Simulation summary

C30H12O4 (space group P-1); HSE06+D3; unit cell volume (Z = 2) 897.4 Å³
Ta2C (tantalum hemicarbide) (space group Pnma); DFT-r2SCAN; unit cell volume (12 atoms) 165.4 Å³
Zn2Be2Se3Te (space group Pmm2); SevenNet-l3i5 (machine-learned potential); unit cell volume (8 atoms) 175.6 Å³
Sr2LuNbO6 (space group P21/c); MACE-MPA-0 (machine-learned potential); unit cell volume (20 atoms) 282.6 Å³
KTaO3 (space group Pnma); DFT-r2SCAN; unit cell volume 303.0 Å³; number of formula units Z 4; volume per atom 15.15 Å³
NbCu3O6 (space group Ia-3); DFT-r2SCAN; unit cell volume (80 atoms) 866.4 Å³
KIrS2 (space group R3m); DFT-r2SCAN; unit cell volume (hexagonal axes, 12 atoms) 242.8 Å³; volume per atom 20.23 Å³
Ta8Ir8Sr15NaO48 (space group R3); DFT-r2SCAN; unit cell volume (hexagonal axes, 240 atoms) 3017 Å³
Ni4RhTaO8 (space group Immm); r²SCAN+U; unit cell volume (28 atoms) 303.2 Å³; volume per atom 10.83 Å³
forsterite (magnesium orthosilicate) (space group Pnma); r²SCAN0; unit cell volume (28 atoms) 283.9 Å³
Al3Pd2Ca4 (space group C2/m); DFT-r2SCAN; unit cell volume (Z = 2) 441.5 Å³
V3O6(AsO4) (space group P-4m2); r²SCAN+U; unit cell volume 178.9 Å³; number of formula units Z 1; volume per atom 12.78 Å³
Mo13V2 (space group P-1); DFT-r2SCAN; unit cell volume 229.5 Å³; number of atoms in the cell 15; volume per atom 15.30 Å³
chalcopyrite MgSiAs2 (space group I-42d); DFT-HSE06; unit cell volume 374.7 Å³; number of formula units Z 4
Zn2Li5N3 (space group R-3m); DFT-r2SCAN; unit cell volume (hexagonal axes, Z = 6) 595.2 Å³
Ag2Pt7 (space group P-31m); DFT-r2SCAN; unit cell volume (Z = 1) 140.3 Å³